Calculations on hexagonal GaInO3 (P6_3/mmc) with PBEsol yield a volume of the conventional unit cell of 115.5 Å³ and a number of atoms in the cell of 10.
With r2SCAN, we obtain for Li3Cu(SO4)2·2H2O (P1) a volume of the conventional unit cell (20 atoms) of 209.6 Å³.
Calculations on PbSi5N8 (R-3m) with GFN1-xTB (tight binding) yield a cell volume (hexagonal axes) of 409.6 Å³, a number of formula units Z of 3 and a volume per atom of 9.752 Å³.
With r2SCAN, we obtain for BiTaLi2O6 (R3) a unit-cell volume (hexagonal axes) of 329.5 Å³ and a number of atoms in the cell of 30.
With optB88-vdW, we obtain for L12 ScAl3 (Pm-3m) a unit cell volume of 70.44 Å³ and a number of formula units Z of 1.
Calculations on PbSiO3 (Pm-3m) with MS2 yield a unit cell volume (5 atoms) of 50.83 Å³.
With PBEsol, we obtain for GaAlIn3Sc3N8 (P2/m) a unit cell volume (16 atoms) of 178.4 Å³ and a volume per atom of 11.15 Å³.
Calculations on hocartite (SnFeAg2S4) with PBEsol yield a unit cell volume (16 atoms) of 351.1 Å³.
Calculations on Pt2Ge (I4/mmm) with r2SCAN yield a cell volume of 99.66 Å³, a number of formula units Z of 2 and a volume per atom of 16.61 Å³.
Calculations on FeAgOS (R3m) with MACE-MPA-0 (machine-learned potential) (remark: doubtful: it relaxed to a cell whose proportions differ from the given one's by over 8%) yield a unit cell volume (hexagonal axes, Z = 3) of 174.2 Å³.
With MACE-MPA-0+D3(BJ) (machine-learned potential), we obtain for HfBaSb2O8 (P-3m1) a unit cell volume of 215.3 Å³ and a number of atoms in the cell of 12.
With r2SCAN, we obtain for Al3Co (P4/mmm) a unit cell volume of 55.12 Å³, a number of formula units Z of 1 and a volume per atom of 13.78 Å³.
Calculations on Bi2ZnTiO6 (bismuth zinc titanate) (R3) with r2SCAN yield a volume of the conventional unit cell (hexagonal axes) of 383.4 Å³ and a number of atoms in the cell of 30.
Calculations on LiAgMn2O5 (C2/m) with PBEsol yield a cell volume (Z = 4) of 418.0 Å³.
Calculations on Sn2Ge5Te7 (R-3m) with PET-OMAD-S (machine-learned potential) yield a unit cell volume (hexagonal axes) of 1137 Å³ and a number of formula units Z of 3.
Calculations on Fe2KOF5 (P4/mmm) with r²SCAN+U yield a unit cell volume of 121.5 Å³ and a number of formula units Z of 1.
With MACE-MPA-0 (machine-learned potential), we obtain for InCdLa6C2 (P4/mmm) a conventional cell volume of 277.7 Å³, a number of formula units Z of 1 and a volume per atom of 27.77 Å³.
With r2SCAN, we obtain for AlVO4 (aluminium orthovanadate) (C2/m) a unit cell volume of 254.6 Å³ and a number of atoms in the cell of 24.
With r2SCAN, we obtain for B1 caesium chloride a cell volume (8 atoms) of 344.7 Å³.
Calculations on CuLuSe2 (P3m1) with r²SCAN+D4 yield a volume of the unit cell (4 atoms) of 87.92 Å³.
With SevenNet-l3i5 (machine-learned potential), we obtain for Ti2CSi (R-3m) a unit cell volume (hexagonal axes) of 155.7 Å³ and a number of atoms in the cell of 12.
With r2SCAN, we obtain for CuInS2 (Pna21) a cell volume V (16 atoms) of 339.5 Å³.
With PET-MAD-S 1.6 (machine-learned potential), we obtain for In4AuCu (I422) a volume of the unit cell (Z = 2) of 251.1 Å³.
Calculations on Ti3HfO8 (P2) with r2SCAN yield a unit cell volume of 128.6 Å³ and a number of formula units Z of 1.
With PET-OMat-S (machine-learned potential), we obtain for Ni2VSi3 (P-4m2) a cell volume of 81.14 Å³ and a number of formula units Z of 1.
Calculations on Cd2PbSe2Te (P3m1) with MACE-MPA-0 (machine-learned potential) yield a unit cell volume of 211.5 Å³ and a number of formula units Z of 1.
Calculations on MgTa2O6 (magnesium ditantalate) (C2/m) with MACE-MPA-0 (machine-learned potential) yield a cell volume of 230.0 Å³ and a number of formula units Z of 2.
Calculations on Zn2SSe (P-4m2) with r2SCAN yield a cell volume V (4 atoms) of 84.34 Å³.
With vdW-DF-cx, we obtain for cubic boron monoarsenide (F-43m) a unit cell volume of 109.4 Å³ and a number of formula units Z of 4.
Calculations on PbFCl-type strontium bromide fluoride with rev-vdW-DF2 yield a cell volume (Z = 2) of 129.9 Å³.
Calculations on Ga2Ag3Ti5 (P3m1) with r2SCAN yield a conventional cell volume (Z = 1) of 169.1 Å³.
Calculations on half-Heusler IrHfSb (F-43m) with r²SCAN+D4 yield a volume of the conventional unit cell of 248.2 Å³ and a number of atoms in the cell of 12.